Calculated properties

HSE06 hybrid DFT run on Rb2TeO3 (C2/m) finished: ΔEf = -1.5 eV atom⁻¹
PET-OMAD-S (machine-learned potential) run on KBa (Pm-3m) finished: volume per atom = 66 Å³ per atom
r²SCAN+U run on LiAgMn2O5 (C2/m) finished: volume per atom = 12 Å³ per atom
DFT (PBE) run on FeSbAs (Pmn21) finished: a-axis length = 3.046 Å, lattice constant b = 5.564 Å, unit-cell parameter c = 6.270 Å
r2SCAN meta-GGA run on VRe5B2 (Amm2) finished: bulk modulus B0 = 369 GPa
r²SCAN, for the best-conducting or the mean polarisation run on MgAg6Sn (P-6m2) finished: first plasmon energy Ep (best-conducting or mean polarisation) = 7.84 eV
r2SCAN meta-GGA run on low-temperature Mn4Al11 finished: magnetic moment = 0.1 μ_B/atom
r²SCAN+D4 run on TaXeF7 (P1) finished: calculated direct band gap = 3.97 eV